crystal, symmetry, system, theory, remark, result
ZrY2CaO6, "R3, #146", H interstitial defect (H_i), r2SCAN with HSE06 band edges, -, transition level above valence band (+1/-1) 3.93 eV; transition level below conduction band (+1/-1) 2.30 eV
CaSn2O4, Imma, -, r2SCAN, -, formation energy -2.07 eV per atom
Fe9Ta2Sc, "R-3m, #166", -, r2SCAN+SOC, -, magnetic anisotropy constant 4.02 MJ/m³; magnetic anisotropy energy 0.45 meV per magnetic atom; magnetic anisotropy field 7.7 T; magnetic hardness parameter 1.70; bound on the energy product 347 kJ/m³; spin magnetisation 1.32 T
NH4In(HPO3)2, P63mc, electrons, HSE06+SOC, -, Seebeck coefficient at 900 K (doping 1e+18 per cm³) -618 μV/K; Seebeck coefficient at 900 K (doping 1e+19 per cm³) -420 μV/K; Seebeck coefficient at 900 K (doping 1e+20 per cm³) -230 μV/K; Seebeck coefficient at 900 K (doping 1e+21 per cm³) -71 μV/K
Ca3Au2Zn2P4, P-3m1, -, r2SCAN, -, mean Bader basin volume (Ca) 13.4 Å³; mean Bader basin volume (Au) 24.7 Å³; mean Bader basin volume (Zn) 14.9 Å³; mean Bader basin volume (P) 25.7 Å³
Zn2Rh4MgGe, "P4/mmm, #123", -, r2SCAN, "metallic, and in good metals electrons carry most of the heat", electronic thermal conductivity by Wiedemann Franz at 300 K 170 W/(m K); bulk over shear modulus 2.03; longitudinal sound speed 5.58 km/s; transverse sound speed 3.04 km/s; mean sound speed 3.39 km/s; Debye temperature 423 K; minimum lattice thermal conductivity 1.1 W/(m K)
Sn4AuAg2, "C2/m, #12", -, r2SCAN, -, "electrons per atom (filled shells, Sn 5p) 2.6; band centre from the Fermi level (filled shells, Sn 5p) -3.23 eV"
Rb4As2S5, Cm, -, r2SCAN+SOC, -, valence spin splitting 0.00 meV; conduction spin splitting 32 meV
V3AlN, Cmcm, -, r2SCAN, the magnetic order is undecided, net magnetic moment 0.00 μB per atom
CdBaSeTe, "R3m, #160", -, HSE06, -, theoretical smallest direct gap 1.960 eV
GaSrP, "Pnma, #62", (001) facet, r2SCAN, -, surface energy 0.70 J/m²
HfSeH2, "R3m, #160", -, r2SCAN, -, bulk modulus 116 GPa
a-La18.18Si18.18O63.64, -, "Yb substituting for La (YbLa), site average", r2SCAN, the same calculation in HSE06 failed its lab check; a learned potential made the glass, transition level above valence band (+1/0) 0.11 eV; transition level above valence band (0/-1) 3.05 eV
ZrRb2As2, "Ibam, #72", -, HSE06, -, theoretical least direct gap 1.20 eV
Sr3BiN, Pm-3m, "interstitial Sr, in the growth that favours it most", r2SCAN+rVV10 with HSE06 band edges, further charges may be stable, formation energy with Fermi level at valence band top (charge +2) 1.77 eV; formation energy with Fermi level at valence band top (charge +1) 2.67 eV; formation energy with Fermi level at valence band top (charge 0) 3.59 eV
AlIn2N3, "Cmc2_1, #36", at 300 kelvin, r2SCAN, -, median free path (heat carriers) 420 nm; median speed (heat carriers) 3.3 km/s; median lifetime (heat carriers) 120 ps
W2Mo5, I4/mmm, -, EAM (force field), without LO-TO splitting, highest zone-center phonon frequency 246 cm⁻¹
ilmenite TiNiO3, -, "(10-14) facet, on: cation", r2SCAN+U, with the H2O split, adsorption energy of H2O on a metal or metalloid ion -1.32 eV; adsorption energy of H2O on a metal or metalloid ion less that of NH3 -0.12 eV
Ca3Mg2V3O12, I41/acd, -, r2SCAN+U, -, formation energy -2.99 eV per atom
Si2ON2, "Cmc2_1, #36", "temperature: 300, grain: 20", Boltzmann equation in r2SCAN, -, "mean lattice thermal conductivity at 300 K by the Boltzmann equation in r2SCAN 88.81 W/(m K); lattice thermal conductivity in its worst direction at 300 K by the Boltzmann equation in r2SCAN 73.01 W/(m K); ratio of the best direction's lattice thermal conductivity to the worst's at 300 K by the Boltzmann equation in r2SCAN 1.35; mean width of the phonons, as a share of their frequency, at 300 K by the Boltzmann equation in r2SCAN 0.35 %; share of the lattice thermal conductivity that is tunnelling between modes at 300 K by the Boltzmann equation in r2SCAN 0.23 %; mean lattice thermal conductivity in r2SCAN at 300 K in grains of 20 nm 15.3 W/(m K)"
CuDyAs2, "P4/nmm, #129", -, r2SCAN, -, "band centre from the Fermi level (filled shells, As 4p) -3.29 eV"
Ru3Ca2O8, "C2/m, #12", -, r2SCAN, -, hole mass (along b) 3.5 m_e; hole mass (at 4° from c) 6.8 m_e
UCe2Na3Se6, "C2/m, #12", -, r2SCAN+rVV10, -, magnetisation 0.18 T
InCuSiTe4, "I-4, #82", -, HSE06+D3, -, formation energy -0.21 eV per atom